Within r2SCAN, LuNiH<sub>4</sub> [Cmcm] is found to have an optical dielectric constant (real part, 633 nm) of 1.8 and an absorptive part ε<sub>2</sub> of the complex permittivity for 633 nm light of 5.4. SrCaIrGa [R3m] was studied in r²SCAN+rVV10, where its optical dielectric constant (real part, 633 nm) equals 0.07 and its absorptive part ε<sub>2</sub> of the complex permittivity for 633 nm light equals 11.